Simulation summary

Sc2NiSi2 [C2/m] was studied in r²SCAN, where its unit-cell volume (20 atoms) equals 322.0 Å³.